YAuGe in P6̄2m by r²SCAN -> colour parameter L* 76, CIE 1976 a* coordinate 2, CIE b* -4, CIE 1976 a,b chroma 5